r2SCAN predicts that YScAs2 (space group R-3m) has a lowest zone-centre optic mode frequency (negative when imaginary) of 148.4 cm-1, an average linear CTE at room temperature of 9.860 ppm/K, a linear thermal expansivity normal to the c-axis at room temperature of 10.03 ppm/K, a linear expansion coefficient α_∥c at room temperature of 9.511 ppm/K, a Grüneisen parameter at room temperature of 1.469 and a heat capacity at constant pressure (300 K) of 95.64 J/(mol K).
PET-OMAD-S (machine-learned potential) predicts that La2YAlO6 (space group R-3, no. 148) has a lowest zone-centre optic mode frequency (negative when imaginary) of 88.86 cm-1, an average linear CTE at room temperature of 6.014 ppm/K, a Grüneisen parameter at room temperature of 0.982, a heat capacity at constant pressure (300 K) of 205.8 J/(mol K) and an entropy S at T = 298.15 K of 230.2 J/(mol K).